First-principles data

- GaAsO4 (space group I41md): r2SCAN + SOC r²SCAN bandgap including SOC 1.17 eV
- Rb4H2S (space group #141): r2SCAN + SOC r²SCAN bandgap including SOC 3.36 eV